Ni2Mn3WP6O24 (P1, triclinic) was studied in r2SCAN+U, where its average Bader charge of Ni equals 1.47 e, its average Bader charge of Mn equals 1.87 e, its average Bader charge of W equals 3.29 e, its average Bader charge of P equals 3.89 e and its average Bader charge of O equals -1.46 e.

Within r2SCAN meta-GGA, InPt2Sc2 (P4/mbm, tetragonal) is found to have a Sc-site Vzz of 3.73 ×10²¹ V/m², a quadrupole asymmetry parameter for scandium of 0.11, a Sc quadrupolar coupling magnitude of 19.9 MHz, a highest-frequency Sc NQR line of 4.25 MHz, an In-site Vzz of 10.7 ×10²¹ V/m² and a quadrupole asymmetry parameter for indium of 0.00.

CsTlPb2Cl6 (R3) was studied in DFT-LDA (remark: doubtful: it relaxed to a cell whose proportions differ from the given one's by over 8%), where its lowest ω_opt(Γ) (< 0 if imaginary) equals 36.64 cm⁻¹.

EuTi(BO3)2 (R-3) was studied in r2SCAN meta-GGA, where its average QTAIM atomic volume of Eu equals 17.4 Å3, its average QTAIM atomic volume of Ti equals 7.0 Å3, its average QTAIM atomic volume of B equals 1.6 Å3 and its average QTAIM atomic volume of O equals 13.9 Å3.

UPuN2 (R-3m) was studied in r2SCAN meta-GGA, where its minimum U–N interatomic distance equals 2.39 Å and its minimum Pu–N interatomic distance equals 2.54 Å.

Within r2SCAN meta-GGA, Ca2YIn9 (P4/mmm) is found to have a Ca 3d contribution to N(EF) in states per eV per Ca atom of 0.35, an Y 4d contribution to N(EF) in states per eV per Y atom of 0.66, an In 5s contribution to N(EF) in states per eV per In atom of 0.11 and an In 5p contribution to N(EF) in states per eV per In atom of 0.30.

Within r2SCAN+rVV10, HgMgTe2 (Pmn2_1, orthorhombic) (at T = 300 K) is found to have a lattice thermal conductivity κL of 0.84 W/m-K, a κ_lat without phonon-isotope scattering of 0.85 W/m-K, a κph with boundary scattering for 100 nm grains of 0.57 W/m-K, a thermal diffusivity α (lattice only) of 0.72 mm²/s, a constant-volume volumetric heat capacity ρc_v of 1.17 MJ/(m³ K) and a heat-capacity-weighted relative anharmonic linewidth (% of phonon frequency) of 5.2.

Within N12, Ag2SrSe2 (P-3m1, trigonal) is found to have a lowest ω_opt(Γ) (< 0 if imaginary) of 52.59 cm⁻¹.